{"compound": "GdSeBr", "space_group": "No. 59", "method": "r2SCAN+rVV10", "nearest neighbours (Gd–Br) [Å]": 2.84, "nearest neighbours (Gd–Se) [Å]": 2.86}
{"compound": "ordered Sr0.5Ca0.5MoO4", "space_group": "No. 82", "method": "DFT (r2SCAN)", "formation energy [eV per atom]": -2.8}
{"compound": "perovskite potassium tantalate (110)/rhombohedral RbLuSe2 (11-20) interface", "method": "r2SCAN+rVV10", "work of separation [J/m²]": 0.58, "shortest distance across [Å]": 2.14, "interface dipole [eV]": -0.35}
{"compound": "WPd12In3", "space_group": "No. 123", "method": "DFT (r2SCAN)", "mean Bader basin volume (W) [Å³]": 13.9, "mean Bader basin volume (Pd) [Å³]": 16.1, "mean Bader basin volume (In) [Å³]": 14.8}
{"compound": "Li16Mn7NbTe8O48", "space_group": "No. 1", "method": "r2SCAN+U", "shear modulus [GPa]": 94, "Young's modulus [GPa]": 235}
{"compound": "Ga2TeSe2", "space_group": "No. 109", "system": "Se(Te)", "method": "r2SCAN+rVV10 with HSE06 band edges", "remark": "further charges may be stable", "transition level above valence band (0/-2) [eV]": 2.27, "transition level below conduction band (0/-2) [eV]": 0.25}
{"compound": "MnGaGe", "space_group": "No. 129", "method": "DFT (r2SCAN)", "mean interband ε2 from 800 to 2500 nm": 29}
{"compound": "SnN2Se2", "space_group": "No. 12", "method": "hybrid DFT (HSE06)", "calculated least direct gap [eV]": 1.83, "calculated band gap with spin-orbit coupling [eV]": 1.39, "calculated least direct gap with spin-orbit coupling [eV]": 1.80}